Calculated properties

At the DFT (r2SCAN) level, TiFeCo4Ge2 in No. 123 shows a magnetic moment per formula unit of 8.0 μB. According to r²SCANh, CuZn23O24 in No. 12 (remark: the magnetic order is undecided) has a total magnetic moment of 1.00 μB per formula unit.